Calculated properties

r²SCAN+rVV10 shifted to the HSE06 gap predicts that FrRb2Sb (space group Fm-3m, no. 225) has a refractive index n (λ → ∞) of 2.67, a high-frequency dielectric constant ε∞ of 7.11, a refractive index n (λ = 589 nm) of 3.36, a direct optical absorption onset E_onset at 1 μm⁻¹ of 1.36 eV, a calculated absorption onset energy minus bandgap of 0.14 eV and a direct optical absorption onset E_onset at 10 μm⁻¹ of 1.86 eV.
r²SCAN+rVV10 shifted to the HSE06 gap predicts that Rb2TlNbS4 (space group I-4) has a refractive index n (λ → ∞) of 2.21, a high-frequency dielectric constant ε∞ of 4.90, a refractive index n (λ = 589 nm) of 2.43, a static electronic birefringence of 0.151, a birefringence Δn at 589 nm of 0.174 and a direct optical absorption onset E_onset at 1 μm⁻¹ of 2.55 eV.
r²SCAN+rVV10 shifted to the HSE06 gap gives Rb2LiGaBr6 (space group Fm-3m) a refractive index n (λ → ∞) of 1.88, a high-frequency dielectric constant ε∞ of 3.54, a refractive index n (λ = 589 nm) of 1.95, a direct optical absorption onset E_onset at 1 μm⁻¹ of 2.95 eV, a calculated absorption onset energy minus bandgap of 0.54 eV and a direct optical absorption onset E_onset at 10 μm⁻¹ of 3.77 eV.
r²SCAN+rVV10 shifted to the HSE06 gap predicts that K2Cu2GeBr6 (space group C2/m, no. 12) has a refractive index n (λ → ∞) of 2.09, a high-frequency dielectric constant ε∞ of 4.38, a refractive index n (λ = 589 nm) of 2.25, a static electronic birefringence of 0.117, a birefringence Δn at 589 nm of 0.155 and a direct optical absorption onset E_onset at 1 μm⁻¹ of 2.74 eV.